r²SCAN run on amorphous Co91Nb7Zr2 (remark: a learned potential made the glass) finished: mass density (ρ) = 8.84 g/cm³
r²SCAN run on Al2 C2 O1 Sr2 (R-3m) finished: calculated density = 4.27 g/cm³, E_compound − E_competing phases = 8 meV/atom, cohesive energy (E_coh) = 5.12 eV atom⁻¹
r2SCAN+rVV10 run on non-crystalline Bi0.51Zr0.49Ox (remark: a learned potential made the glass) finished: mass density (ρ) = 7.107 g/cm³, Young modulus = 78.8 GPa, mean number of nearest neighbours around a cation = 5.81, mean bond distance = 2.208 Å, formation energy = -2.55 eV atom⁻¹
HSE run on Be2 Cd1 Mg1 Se4 (P3m1) finished: calculated density = 4.434 g/cm³, avg. NN distance rNN = 2.355 Å, a-axis length = 3.915 Å, unit-cell parameter c = 13.28 Å, avg. NN distance at the Se site (4 neighbors) = 2.438 Å